Simulation summary

compound & space group & theory & remark & result \\
\hline
monoclinic HfCu₂Ba₂Se₅ & C2/m, #12 & r²SCAN + SOC & The undoped crystal's own electrons and holes change the coefficient by 10 μV/K or more up to 10¹⁸ per cm³ at 300 K, up to 10¹⁹ at 600 K and up to 10²⁰ at 900 K, and the second set's often at heavier doping and lower temperature too. Those values, of which some even have their sign reversed, hang on the gap, and on giving electrons and holes the same relaxation time. r2SCAN usually makes a gap too narrow. HSE06 gives these bands a gap of 0.67 eV & undoped Seebeck coefficient α at 300 K (scattering rate ∝ DOS) -66 μV K⁻¹; undoped Seebeck coefficient α at 600 K (scattering rate ∝ DOS) -80 μV K⁻¹; undoped Seebeck coefficient α at 900 K (scattering rate ∝ DOS) -92 μV K⁻¹ \\
monoclinic La₃Ge₃Cl₂ & C2/m, #12 & r²SCAN + SOC & The undoped crystal's own electrons and holes change the coefficient by 10 μV/K or more up to 10²¹ per cm³ at 300 K, up to 10²¹ at 600 K and up to 10²¹ at 900 K, and the second set's often at heavier doping and lower temperature too. Those values, of which some even have their sign reversed, hang on the overlap, and on giving electrons and holes the same relaxation time. r2SCAN can close a real gap. HSE06 gives these bands no gap & undoped Seebeck coefficient α at 300 K (scattering rate ∝ DOS) -9 μV K⁻¹; undoped Seebeck coefficient α at 600 K (scattering rate ∝ DOS) -18 μV K⁻¹; undoped Seebeck coefficient α at 900 K (scattering rate ∝ DOS) -23 μV K⁻¹ \\
D022 Ga₃Nb & - & HSE06 + SOC & - & undoped Seebeck coefficient α at 300 K (scattering rate ∝ DOS) -32 μV K⁻¹; undoped Seebeck coefficient α at 600 K (scattering rate ∝ DOS) -40 μV K⁻¹; undoped Seebeck coefficient α at 900 K (scattering rate ∝ DOS) -36 μV K⁻¹ \\
tetragonal Zn₂GeTe₄ & I4̄2m, #121 & r²SCAN + SOC & The undoped crystal's own electrons and holes change the coefficient by 10 μV/K or more up to 10¹⁸ per cm³ at 600 K and up to 10¹⁹ at 900 K, and the second set's often at heavier doping and lower temperature too. Those values hang on the gap, and on giving electrons and holes the same relaxation time. r2SCAN usually makes a gap too narrow. HSE06 gives these bands a gap of 0.88 eV & undoped Seebeck coefficient α at 300 K (scattering rate ∝ DOS) -369 μV K⁻¹; undoped Seebeck coefficient α at 600 K (scattering rate ∝ DOS) -197 μV K⁻¹; undoped Seebeck coefficient α at 900 K (scattering rate ∝ DOS) -112 μV K⁻¹ \\
hexagonal Pb₃La₅P & P6₃/mcm, #193 & r²SCAN + SOC & The undoped crystal's own electrons and holes change the coefficient by 10 μV/K or more up to 10²⁰ per cm³ at 300 K, up to 10²¹ at 600 K and up to 10²¹ at 900 K, and the second set's often at heavier doping and lower temperature too. Those values, of which some even have their sign reversed, hang on the gap, and on giving electrons and holes the same relaxation time. r2SCAN can close a real gap. HSE06 gives these bands no gap & undoped Seebeck coefficient α at 300 K (scattering rate ∝ DOS) -8 μV K⁻¹; undoped Seebeck coefficient α at 600 K (scattering rate ∝ DOS) 2 μV K⁻¹; undoped Seebeck coefficient α at 900 K (scattering rate ∝ DOS) -10 μV K⁻¹ \\
rhombohedral Pb₃Li₈ & R3̄m, #166 & r²SCAN + SOC & The undoped crystal's own electrons and holes change the coefficient by 10 μV/K or more up to 10²⁰ per cm³ at 300 K, up to 10²¹ at 600 K and up to 10²¹ at 900 K, and the second set's often at heavier doping and lower temperature too. Those values hang on the overlap, and on giving electrons and holes the same relaxation time. r2SCAN can close a real gap. HSE06 gives these bands no gap & undoped Seebeck coefficient α at 300 K (scattering rate ∝ DOS) 1 μV K⁻¹; undoped Seebeck coefficient α at 600 K (scattering rate ∝ DOS) -2 μV K⁻¹; undoped Seebeck coefficient α at 900 K (scattering rate ∝ DOS) -5 μV K⁻¹ \\
orthorhombic ZnSrBaAs₂ & Cmc2₁, #36 & r²SCAN + SOC & The undoped crystal's own electrons and holes change the coefficient by 10 μV/K or more up to 10¹⁸ per cm³ at 900 K, and the second set's often at heavier doping and lower temperature too. Those values hang on the gap, and on giving electrons and holes the same relaxation time. r2SCAN usually makes a gap too narrow. HSE06 gives these bands a gap of 1.08 eV & undoped Seebeck coefficient α at 600 K (scattering rate ∝ DOS) -257 μV K⁻¹; undoped Seebeck coefficient α at 900 K (scattering rate ∝ DOS) -233 μV K⁻¹ \\
tetragonal ordered Mg₀.₂₅Hg₀.₅Cd₀.₂₅Te & I4̄2m, #121 & HSE06 + SOC & - & undoped Seebeck coefficient α at 600 K (scattering rate ∝ DOS) -708 μV K⁻¹; undoped Seebeck coefficient α at 900 K (scattering rate ∝ DOS) -468 μV K⁻¹ \\